Au$_3$Ga$_2$Te$_4$ (C2/c) / r2SCAN+rVV10 / V/N 29.0 Å³/atom
CdIn4P4Se (R3m), Li on Cd's site, in the growth that favours it most / r2SCAN+rVV10 with HSE06 band edges / formation energy at the VBM for charge state 0 1.17 eV / formation energy at the VBM for charge state -1 1.23 eV
Sr2Mg3Rh2 (C2/m) / r²SCAN / single-crystal elastic constant C46 0.4 GPa
Nb$_6$RhPd (P4/mmm) / r²SCAN / E$_{form}$ -0.13 eV atom⁻¹
SrH$_4$O$_2$BrCl (Cm) / HSE06 (remark: doubtful: it relaxed to a cell whose proportions differ from the given one's by over 8%) / hole eff. mass (directional harmonic avg.) 2.700 m0 / excess enthalpy over a mechanical mixture of C2/m SrH$_4$O$_2$Br$_2$ and C2/m SrH$_4$O$_2$Cl$_2$ 1.500 meV per atom
RbAg$_2$TiF$_8$ (P$\bar{1}$) / r²SCAN / local magnetic moment on Ag 0.30 Bohr magnetons
Li$_3$TaMo$_2$Os$_2$Ir$_4$ (P$\bar{3}$m1) / r2SCAN+rVV10 / calculated band gap E$_g$ 0.00 eV
Ti$_2$CuH$_2$ (I4/mmm) / r²SCAN / single-crystal elastic constant C11 165 GPa / single-crystal elastic constant C12 142 GPa / single-crystal elastic constant C13 135 GPa / single-crystal elastic constant C33 153 GPa / single-crystal elastic constant C44 65.4 GPa / single-crystal elastic constant C66 59.1 GPa
Ni$_6$Sn$_2$B (Fm$\bar{3}$m) / r²SCAN / E$_{form}$ -0.19 eV atom⁻¹
BaP$_4$Te$_2$ (Pnma), H at an interstitial site ($\mathrm{H_{i}}$), optimal growth conditions for forming the defect / r2SCAN+rVV10 with HSE06 band edges (remark: further charges may be stable) / formation energy (E$_F$ = E$_g$/2) 1.38 eV
YMg2Ni9 (R-3m) / r2SCAN + SOC / yttrium orbital moment m$_{orb}$ for S ∥ c -0.002 Bohr magnetons
UBiTe (P4/nmm) / mBEEF / near-Fermi-level density of states (DOS, window half-width ≈ 0.2 eV) 0.885 states/eV per atom / near-E$_F$ spin polarization 77.49 % / maximum spin magnetic moment on a single atom 2.700 Bohr magnetons
PdPt3Sc4O14 (R-3m), neutral O vacancy / PBEsol / vacancy-induced change in total magnetic moment 0.00 Bohr magnetons
BaMgF4 (Cmc21), at 300 K / r²SCAN / lattice thermal conductivity (κ$_l$) along [100] 1.9 W/(m·K) / κ$_{ph}$ ∥ b 1.2 W/(m·K) / lattice thermal conductivity along the c axis 1.8 W/(m·K)
Hg$_2$Ti$_4$N$_3$ (P$\bar{3}$m1) / r²SCAN / bulk modulus K 164 GPa
MgAgGa (I4mm) / r²SCAN / wavelength at the reflectance minimum 550 nm / reflectance at the dip minimum 64 %